Simulation summary

r²SCAN predicts that MgCdS2 in P-4m2 (remark: signs depend on the cell's orientation) has a piezoelectric stress coefficient e$_{15}$ of 0.29 C/m² and a piezoelectric stress coefficient e$_{31}$ of 0.32 C/m².
r2SCAN+rVV10 and r2SCAN predicts that ZnIn$_{2}$Se$_{2}$S$_{2}$ in P1, #1 (remark: signs depend on the cell's orientation) has a piezoelectric stress coefficient e$_{11}$ of -0.03 C/m², a piezoelectric stress coefficient e$_{12}$ of -0.03 C/m², a piezoelectric stress coefficient e$_{13}$ of -0.03 C/m², a piezoelectric stress coefficient e$_{14}$ of 0.21 C/m², a piezoelectric stress coefficient e$_{15}$ of -0.07 C/m² and a piezoelectric stress coefficient e$_{16}$ of 0.01 C/m².
r²SCAN predicts that Sr2La2MgTi3O12 in P1 (remark: signs depend on the cell's orientation) has a piezoelectric stress coefficient e$_{11}$ of -4.37 C/m², a piezoelectric stress coefficient e$_{12}$ of -3.24 C/m², a piezoelectric stress coefficient e$_{13}$ of -0.79 C/m², a piezoelectric stress coefficient e$_{14}$ of 0.06 C/m², a piezoelectric stress coefficient e$_{15}$ of -0.52 C/m² and a piezoelectric stress coefficient e$_{16}$ of -0.35 C/m².
r2SCAN+U and HSE06 predicts that CaNi$_{3}$(CO$_{3}$)$_{4}$ in R32, #155 (remark: signs depend on the cell's orientation) has a piezoelectric stress coefficient e$_{11}$ of 0.41 C/m² and a piezoelectric stress coefficient e$_{14}$ of -0.15 C/m².